U₂V₂O₁₇Se₂ in P1̄, no. 2 by r²SCAN+rVV10 → volume of the unit cell 708.4 Å³, number of formula units Z 2
SnCdPb₃S₅ in R3m, no. 160 by r²SCAN-L → cell volume (hexagonal axes, Z = 3) 749.0 Å³, volume per atom 24.97 Å³
Ga₃Al₃Ni₄Mo₂ in I4/mmm, no. 139 by MACE-MPA-0 (machine-learned potential) → volume of the conventional unit cell 315.8 Å³, number of formula units Z 2, volume per atom 13.16 Å³
In₅P₃AsSb in R3m, no. 160 by r²SCAN+D4 → volume of the unit cell (hexagonal axes) 833.6 Å³, number of atoms in the cell 30
CdCu₂GeTe₂Se₂ in C2, no. 5 by r²SCAN → unit cell volume 412.3 Å³, number of atoms in the cell 16, volume per atom 25.77 Å³
Ag₃KRb₂P₂ in R3̄m, no. 166 by r²SCAN+rVV10 → unit cell volume (hexagonal axes, 24 atoms) 659.8 Å³
ScFr₂Br₅ in P4/mmm, no. 123 by r²SCAN+rVV10 → conventional cell volume (8 atoms) 321.8 Å³
VCsCl₆ in C2/m, no. 12 by HISS → volume of the unit cell 521.7 Å³, number of atoms in the cell 16